DFT results

According to DFT-r2SCAN, tetragonal YNiSiC (space group No. 129) has a Bader partial charge averaged over Y sites of 1.89 e, a Bader partial charge averaged over Ni sites of -0.47 e, a Bader partial charge averaged over Si sites of 0.99 e and a Bader partial charge averaged over C sites of -2.41 e.
According to DFT-r2SCAN, Li2PdO3 (space group C2/m) has a Bader partial charge averaged over Li sites of 0.90 e, a Bader partial charge averaged over Pd sites of 1.45 e and a Bader partial charge averaged over O sites of -1.09 e.
According to HSE06+SOC, AlAs0.0625Sb0.9375/In0.8125Al0.1875As on GaSb(001) has a conduction band step from AlAs<sub>0.0625</sub>Sb<sub>0.9375</sub> to In<sub>0.8125</sub>Al<sub>0.1875</sub>As of -1.167 eV, a valence band step from In<sub>0.8125</sub>Al<sub>0.1875</sub>As to AlAs<sub>0.0625</sub>Sb<sub>0.9375</sub> of 0.212 eV, a theoretical bandgap of AlAs<sub>0.0625</sub>Sb<sub>0.9375</sub> of 1.502 eV and a theoretical bandgap of In<sub>0.8125</sub>Al<sub>0.1875</sub>As of 0.548 eV.
According to r²SCAN+U, BaYCoMnO5 (space group Cm) has a cobalt site moment of -2.34 μB and a manganese site moment of 3.52 μB.
At the r²SCAN with HSE06 band edges level, platinum at a substitutional site (Pt<sub>C</sub>) in cubic C (space group No. 227) shows a transition level ε(2+/+) measured from the VBM of 1.39 eV, a transition level ε(2+/+) measured down from the CBM of 3.92 eV, a transition level ε(+/0) measured from the VBM of 2.64 eV, a transition level ε(+/0) measured down from the CBM of 2.66 eV, a transition level ε(0/-) measured from the VBM of 4.02 eV and a transition level ε(0/-) measured down from the CBM of 1.28 eV.
At the DFT-PBEsol level, hexagonal ZrZnIn (space group No. 194) shows a frequency of the lowest Γ-point optical mode (negative values denote imaginary frequencies) of 57.09 cm-1.
According to r²SCAN+rVV10, a (010) slab of orthorhombic Ca<sub>2</sub>MgSb<sub>2</sub> (space group No. 36) (Ca-terminated, with Sb beneath) has a surface energy γ of 0.81 J/m².
According to DFT-r2SCAN, hexagonal Mg<sub>2</sub>PtSi (space group No. 194) has a Bader partial charge averaged over Mg sites of 1.58 e, a Bader partial charge averaged over Pt sites of -3.12 e and a Bader partial charge averaged over Si sites of -0.03 e.
According to DFT-r2SCAN, tetragonal ZnGa<sub>2</sub>Se<sub>4</sub> (space group No. 111) has a phonon free energy at 50 K of 29 meV/atom, a phonon free energy at 100 K of 24 meV/atom, a phonon free energy at 200 K of 4 meV/atom, a phonon free energy at 298 K of -28 meV/atom, a phonon free energy at 600 K of -169 meV/atom and a phonon free energy at 1000 K of -414 meV/atom.
According to r²SCAN+SOC, monoclinic BaLaCdTaO<sub>6</sub> (space group No. 8) has a spin-orbit-induced spin splitting in the valence band of 12 meV, a VB spin-splitting coefficient α of 0.28 eV Å and a spin-orbit-induced spin splitting in the conduction band of 98 meV.
At the r²SCAN+rVV10 level, amorphous Si61Al15Mg13Zr11 oxynitride with 45% N (remark: a learned potential made the glass) shows a high-frequency relative permittivity (ε<sub>∞</sub>) of 3.49 and a static dielectric constant of 9.16.
At the r²SCAN+rVV10 with HSE06 band edges level, monoclinic LaNbO<sub>4</sub>(010) on tetragonal BaMoO<sub>4</sub>(112) shows a valence band step from BaMoO<sub>4</sub> to LaNbO<sub>4</sub> of 0.413 eV and a conduction band step from BaMoO<sub>4</sub> to LaNbO<sub>4</sub> of 0.150 eV.